rhombohedral Na4ZnAs2 (R-3m) by r2SCAN+rVV10 => calculated band-gap energy 0.99 eV
monoclinic CdInO(AsO4) (C2/c) by HSE06 hybrid DFT => calculated band-gap energy 3.17 eV
tetragonal mercury(I) fluoride (HgF) (I4/mmm) by vdW-DF3-opt2 => calculated band-gap energy 1.58 eV
monoclinic Na3LaAc2Te6 (C2/m) by DD-r2SCANH => calculated band-gap energy 2.74 eV
monoclinic Sc6Mn3AlGa2C3 (C2/m), uniaxial ε_[100] = -2.4%, ε_⊥ = 0 by r2SCAN meta-GGA => calculated band-gap energy 0.00 eV
cubic Ca3MgSe4 (Pm-3m) by r2SCAN+rVV10 => calculated band-gap energy 1.85 eV
trigonal SrHfTeO6 (P-31c) by HSE06 hybrid DFT => calculated band-gap energy 4.84 eV
monoclinic Na3Mg2SbSe6 (C2/m) by HSE06 hybrid DFT => calculated band-gap energy 1.11 eV
CaMn2P2 (P-3m1) by r2SCAN meta-GGA => calculated band-gap energy 0.91 eV
rhombohedral ordered In0.5Ga0.5P (R3m) by r2SCAN meta-GGA => calculated band-gap energy 1.20 eV [expt.: In0.5Ga0.5P (alloy, F-43m): band gap 1.9 eV (298 K, direct, random alloy (disordered Ga/In))]
PbNpBr6 (C2/m) by HSE06 hybrid DFT => calculated band-gap energy 2.32 eV
tetragonal V3Mo2Al (P4/mmm) by DFT-LDA => calculated band-gap energy 0.00 eV